orthorhombic MnTcF6 (No. 31) was studied in r2SCAN+U, where its net magnetization equals 0.0 μB per atom.
Within AM05, rhombohedral CdScS2 (No. 166) is found to have an enthalpy of formation of -1.1 eV per atom.
A (101) slab of orthorhombic Ca2Cu (No. 62) (top layer Ca, then Ca and Ca) was studied in r2SCAN+rVV10, where its mean in-plane tensile surface stress equals 0.3 N/m.
V_O in monoclinic La4Al2O9 (No. 14) (4e site at (0.43, 0, 0.11), most favorable growth conditions for the defect) was studied in r2SCAN with HSE06 band edges (remark: further charges may be stable), where its E_f(q = +2, EF = E_VBM) equals -6.88 eV, its E_f(q = +1, EF = E_VBM) equals -3.33 eV and its E_f(q = 0, EF = E_VBM) equals 1.47 eV.